CuAl3P2Se2 [P-4m2], at 300 K
functional: DFT (r2SCAN)
50% thermal conductivity accumulation frequency at 100 nm grain size: 107 1/cm
90% thermal conductivity accumulation frequency at 100 nm grain size: 308 1/cm

Pt3ZnB [R-3m]
functional: DFT (r2SCAN)
DOS at E_F with SOC: 0.17 per eV per atom
cohesive energy per atom with spin-orbit coupling (SOC): 5.02 eV per atom

Ti6MoFe5 [Cmmm]
functional: r2SCAN+SOC
spin magnetization: 0.19 T

Te2Se, 2D form, two layers, parallel, Te over Se
functional: HSE06+D3
remark: doubtful
IP: 5.88 eV

K2ZrSi3O9 [P63/m], O vacancy, site 6h at 0.48 0.39 0.25, in the growth that favours it most
functional: r2SCAN with HSE06 band edges
formation energy with the Fermi level at midgap: 1.16 eV

cubic LaAlO3 (100) contacted by Ta (100), coincidence cell 2
functional: r2SCAN+rVV10 with HSE06 band edges
remark: this method failed a lab check: a barrier's change between two metals on one substrate
n-type Schottky barrier height: 0.629 eV
p-type Schottky barrier height: 4.24 eV

Ca2GdRuO6 [Pc]
functional: DFT (r2SCAN)
energy above the convex hull: 0.0 meV per atom
cohesive energy: 5.85 eV per atom
calculated density: 5.65 g/cm3

Hg2WO4 (mercurous tungstate) [C2/c]
functional: DFT (r2SCAN)
highest polar LO phonon frequency: 919 1/cm

HoRh (111) on a Ti2AlC (0001) substrate
functional: r2SCAN+rVV10
ideal work of separation (W_sep): 3.86 J m-2
closest atomic contact across the interface: 2.45 angstrom
work function difference (HoRh minus Ti2AlC): -1.07 eV

Au (111) on a Bi2O2Se (103) substrate
functional: r2SCAN+rVV10
closest atomic contact across the interface: 2.39 angstrom

PtTe2F [C2/m]
functional: r2SCAN and r2SCAN+rVV10
static dielectric constant ε_0: 23.8

orthorhombic yttrium fluoride, neutral F-site vacancy (V_{F}) (on the site with bonds of Y 2.29, Y 2.30, Y 2.30 Å), charge state 0, unpaired electrons: 1
functional: RPA+ on r2SCAN's orbitals
remark: not checked against measurements
energy of formation taking half the total energy of an isolated F2 molecule as the reference: 6.94 eV

Li5CuF8 [R-3m]
functional: DFT (r2SCAN)
energy above the convex hull: 9 meV per atom
cohesive energy: 4.10 eV per atom
calculated density: 3.06 g/cm3

M-yttrium tantalate [C2/c], Mg substituting for Y (Mg_{Y})
functional: hybrid DFT (HSE06)
remark: further charges may be stable
(3+/−) transition level above the valence band: 0.98 eV
(3+/−) transition level below the conduction band: 4.73 eV

CaZn2(AsO4)2·4H2O [Pc]
functional: r2SCAN+SOC
valence-band spin splitting Δ_v: 0.00 meV
conduction band spin-splitting energy: 0.00 meV

Gd3Pt [Pnma], (021) surface
functional: DFT (r2SCAN)
surface energy σ: 1.01 J m-2